Computed values

r2SCAN+U run on NpFeTlO6 in P-31c finished: energy above hull = 54 meV/atom, density = 8.37 g/cm³
r2SCAN+rVV10 run on C12H12CoN8 in P21/c finished: energy above hull = 241 meV/atom, cohesive energy = 4.92 eV/atom, density = 1.82 g/cm³
DFT (r2SCAN) run on Er2CF2 in P-3m1 (remark: 4f levels left out) finished: energy above hull = 0.0 meV/atom, density = 9.10 g/cm³
r2SCAN+U+rVV10 run on LiFeBr3 in Ama2 finished: energy above hull = 49 meV/atom, density = 4.16 g/cm³
r2SCAN+U run on Li3V5O8 in C2/m finished: energy above hull = 6 meV/atom, density = 4.56 g/cm³
r2SCAN+rVV10 run on ordered Ba3PdI1.5Cl0.5 in C2/m finished: energy above hull = 19 meV/atom, cohesive energy = 3.71 eV/atom, density = 5.12 g/cm³, formation energy with spin-orbit coupling = -1.373 eV/atom
DFT (r2SCAN) run on OsCuLi4O6 in C2 finished: energy above hull = 16 meV/atom, cohesive energy = 4.59 eV/atom, density = 5.92 g/cm³, formation energy with spin-orbit coupling = -1.645 eV/atom
r2SCAN+U run on VUSr2O6 in P21/c finished: energy above hull = 0.0 meV/atom, density = 6.77 g/cm³
DFT (r2SCAN) run on alpha-W2HfO8 finished: energy above hull = 40 meV/atom, cohesive energy = 6.77 eV/atom, density = 5.80 g/cm³, formation energy with spin-orbit coupling = -2.667 eV/atom
DFT (r2SCAN) run on Ca6Si3O11(OH)2 in P-1 finished: energy above hull = 0.0 meV/atom, cohesive energy = 5.89 eV/atom, density = 2.99 g/cm³; vs expt.: density 2.98 g/cm³ (dellaite)
r2SCAN+rVV10 run on Ag3KRb2As2 in R-3m finished: energy above hull = 28 meV/atom, cohesive energy = 2.67 eV/atom, density = 4.94 g/cm³
DFT (r2SCAN) run on BeRb3H5 in I4/mcm finished: energy above hull = 8 meV/atom, cohesive energy = 2.31 eV/atom, density = 2.72 g/cm³
r2SCAN+rVV10 run on Sr2Cs3Br2Cl5 in I4/mmm finished: energy above hull = 34 meV/atom, cohesive energy = 3.83 eV/atom, density = 3.31 g/cm³
r2SCAN+rVV10 run on C16H18OS in P-1 finished: energy above hull = 144 meV/atom, cohesive energy = 4.85 eV/atom, density = 1.33 g/cm³
DFT (r2SCAN) run on Cs3CuHg2F9 in C2/m finished: energy above hull = 18 meV/atom, cohesive energy = 3.23 eV/atom, density = 6.51 g/cm³, formation energy with spin-orbit coupling = -2.237 eV/atom
r2SCAN+rVV10 run on C20H14Br4N6O6 in P-1 finished: energy above hull = 332 meV/atom, cohesive energy = 4.95 eV/atom, density = 2.22 g/cm³
r2SCAN+rVV10 run on MnSr2Sb2 in Pnma finished: energy above hull = 0.0 meV/atom, cohesive energy = 3.61 eV/atom, density = 4.93 g/cm³, formation energy with spin-orbit coupling = -1.018 eV/atom
r2SCAN+rVV10 run on MgBa2As2 in Cmc21 finished: energy above hull = 0.0 meV/atom, cohesive energy = 3.75 eV/atom, density = 4.62 g/cm³
DFT (r2SCAN) run on MnNa2Se2S in C2/m finished: energy above hull = 30 meV/atom, cohesive energy = 3.25 eV/atom, density = 3.88 g/cm³
DFT (r2SCAN) run on LaO2 in P-1 finished: energy above hull = 70 meV/atom, cohesive energy = 6.28 eV/atom, density = 5.77 g/cm³
r2SCAN+rVV10 run on C20H14N2O2 in P21/c finished: energy above hull = 203 meV/atom, cohesive energy = 5.40 eV/atom, density = 1.44 g/cm³
r2SCAN+rVV10 run on C20H18CdN2O10 in P-1 finished: energy above hull = 238 meV/atom, cohesive energy = 5.02 eV/atom, density = 1.88 g/cm³
DFT (r2SCAN) run on Nb2Ra2O7 in Cmc21 finished: energy above hull = 14 meV/atom, cohesive energy = 6.34 eV/atom, density = 7.06 g/cm³, formation energy with spin-orbit coupling = -3.098 eV/atom
DFT (r2SCAN) run on Mo6PaS8 in R-3 finished: energy above hull = 0.0 meV/atom, cohesive energy = 5.27 eV/atom, density = 6.49 g/cm³, formation energy with spin-orbit coupling = -1.016 eV/atom